[r2SCAN+U] monoclinic Mn4O7F [P2_1]: plasma frequency = 0.48 eV, rms Fermi velocity = 1.31 ×10⁵ m/s, resistivity times mean free path = 310 ×10⁻¹⁶ Ω m², lowest plasma frequency = 0.45 eV, highest plasma frequency = 0.54 eV, resistivity times mean free path along best axis = 242 ×10⁻¹⁶ Ω m²
[r²SCAN] TlCu4Se3 [P4/mmm]: plasma frequency = 2.38 eV, rms Fermi velocity = 3.42 ×10⁵ m/s, resistivity times mean free path = 31.8 ×10⁻¹⁶ Ω m², lowest plasma frequency = 1.20 eV, highest plasma frequency = 2.79 eV, resistivity times mean free path along best axis = 23.2 ×10⁻¹⁶ Ω m²
[r²SCAN] tetragonal MgZr2Nb [P4/mmm]: plasma frequency = 3.60 eV, rms Fermi velocity = 3.32 ×10⁵ m/s, resistivity times mean free path = 13.7 ×10⁻¹⁶ Ω m², lowest plasma frequency = 3.33 eV, highest plasma frequency = 3.73 eV, resistivity times mean free path along best axis = 12.5 ×10⁻¹⁶ Ω m²
[r²SCAN] YIrC2 [Amm2]: plasma frequency = 2.90 eV, rms Fermi velocity = 4.27 ×10⁵ m/s, resistivity times mean free path = 26.9 ×10⁻¹⁶ Ω m², lowest plasma frequency = 2.30 eV, highest plasma frequency = 3.58 eV, resistivity times mean free path along best axis = 18.0 ×10⁻¹⁶ Ω m²